Computed values

r2SCAN+rVV10 predicts that triclinic C18H20CoN4O6 (No. 2) has a C44 of 9.7 GPa, a C55 of 4.5 GPa, a C66 of 11.1 GPa, a C14 of -1.3 GPa, a C15 of -1.9 GPa and a C16 of 2.9 GPa.
DFT-r2SCAN predicts that hexagonal Ti3Rh2Ga3 (No. 189) has an average Bader charge of Ti of 1.41 e, an average Bader charge of Rh of -1.51 e and an average Bader charge of Ga of -0.40 e.
DFT-r2SCAN gives tetragonal Cs2Sr2AsSb (No. 99) a lowest zone-center optical phonon frequency (negative if imaginary) of 28.50 cm-1.
DFT-HSE06 gives rhombohedral ZrTaC2 (No. 166) a calculated bandgap of 0.00 eV.
r2SCAN+rVV10 gives monoclinic Pd2AuBr6 (No. 12) a closest Pd–Br contact distance of 2.44 Å and a closest Au–Br contact distance of 2.58 Å.
Boltzmann equation in the hybrid HSE06 predicts that triclinic BiNiO(AsO4) (No. 2) has a relative coherence contribution to the lattice thermal conductivity at 300 K (BTE, HSE06) of 6.04 % and a HSE06 mean relative line width of the phonon modes at 300 K from the Peierls-Boltzmann equation of 2.16 %.
r2SCAN+rVV10 predicts that orthorhombic MnSc2HfSe6 (No. 43) has a volumetric mass density of 5.60 g/cm3 and an energy of cohesion of 5.09 eV per atom.
DFT-HSE06 gives a pair made of a P-for-Si substitution and a missing C atom (PSi–VC) in 3C-SiC (No. 216) a trap level Et − Ev (3+/2+) of 0.68 eV, a trap depth Ec − Et (3+/2+) of 1.54 eV, a trap level Et − Ev (2+/1+) of 1.09 eV, a trap depth Ec − Et (2+/1+) of 1.14 eV, a trap level Et − Ev (1+/0) of 2.10 eV and a donor ionization energy (1+/0) of 0.12 eV.
DFT-r2SCAN predicts that triclinic K2Mo2O7 (No. 2) has an effective electron mass at 22° to the b* axis of 3.9 m₀ and an electron effective mass me* at 19° to [1−1−1] of 5.8 m₀.
r2SCAN+rVV10 predicts that trigonal Ge2As2Se5 (No. 164) has a heat of formation of -0.13 eV per atom.
MACE-MPA-0 (machine-learned potential) gives triclinic Na2CuAsO4 (No. 1) (remark: doubtful) a mean atomic volume of 14.2 Å3/atom.
a learned potential gives non-crystalline AlSiTaTiOx (Al:Si:Ta:Ti = 47:29:19:5) a specific mass of 3.649 g/cm3, an atomic number density of 71.934 atoms/nm³ and a mean cation coordination number of 4.462.
DFT-PBEsol gives tetragonal La2MgZnN (No. 123) (at 3 GPa) a lowest zone-center optical phonon frequency (negative if imaginary) of 51.39 cm-1.
DFT-PBEsol gives tetragonal ZrFe2Si2 (No. 139) a bulk elastic modulus of 198 GPa.
DFT-r2SCAN gives AgCu2SbS4 (I-42m) a κ-weighted median phonon MFP (r2SCAN, BTE, 300 K) of 22.5 nm and a four-phonon (4ph) share of scattering among the phonons responsible for heat transport at 300 K from the Peierls–Boltzmann equation in r2SCAN of 30.7 %.
r2SCAN+rVV10 gives C22H28Cd2Cl2N4O6 (P-1) a bulk elastic modulus of 12 GPa.